| Crystal | Space group | Theory | Result |
|---|---|---|---|
| tetragonal Rb2NaZrOF5 | #107 | GGA-PBEsol | unit cell volume 330.2 Å³; number of atoms in the cell 20; volume per atom 16.51 Å³ |
| tetragonal ordered Zr0.5Ti0.5O2 | #119 | SevenNet-l3i5+D3(BJ) (machine-learned potential) | cell volume V (12 atoms) 157.3 Å³ |
| M′-type neodymium tantalate | - | GGA-PBEsol | volume of the conventional unit cell 156.6 Å³; number of atoms in the cell 12; volume per atom 13.05 Å³ |
| ScGaN2 | R-3m | AM05 | unit-cell volume (hexagonal axes) 124.5 Å³; number of atoms in the cell 12; volume per atom 10.37 Å³ |